First-principles data

Compound & Space group & Method & Unit cell volume (72 atoms) [Å³] \\
\hline
orthorhombic TiMn$_3$RuP$_4$ & Pmc2$_1$ & r2SCAN+rVV10 & 1044 \\